Computed values

CdIn2HfO6 (R3) by r²SCAN → hole effective mass m_h* harmonically averaged over directions 1.514 mₑ
Sr2MgP2 (Cmc21) by r2SCAN+rVV10 and r2SCAN (remark: signs depend on the cell's orientation) → piezoelectric stress constant (e15) -0.01 C m⁻², piezoelectric stress constant (e24) -0.34 C m⁻², piezoelectric stress constant (e31) 0.09 C m⁻², piezoelectric stress constant (e32) -0.36 C m⁻², piezoelectric stress constant (e33) 0.39 C m⁻²
Ra2LaSbO6 (R-3) by GGA-PBEsol (remark: without LO-TO splitting) → highest-frequency Γ mode without LO–TO splitting 702 cm^-1
orthorhombic AuPd2La6 (Immm) by r²SCAN → cell volume per atom 30.0 A^3/atom
rhombohedral AlNiBi2O6 (R3), at 300 K by r2SCAN+U → lattice thermal conductivity along the a axis within a single 100 nm grain 2.9 W/(m·K), intragrain lattice thermal conductivity along b for a grain size of 100 nm 2.9 W/(m·K), lattice thermal conductivity along the c axis within a single 100 nm grain 2.4 W/(m·K)
V4CrCo3 (P4/mmm), +1% biaxial strain in the (001) plane by PBEsol+DMFT → highest long-lived on-site d-electron moment in the paramagnetic (PM) phase 0.776 μB, largest unscreened (instantaneous) d-shell local moment 1.959 μB, quasiparticle mass enhancement 1/Z 1.893
CuGa5Se8 (P-42m), at 300 K by r²SCAN → size of cubic forces relative to harmonic forces in per cent for classical thermal motion 18, % of heat-carrying phonon scattering from 4ph processes 10, percent of lattice heat conduction due to interband phonon tunneling 2
U2Pu3NbN6 (C2/m) by r²SCAN → electronic density of states N(E_F) with SO coupling 0.43 per eV per atom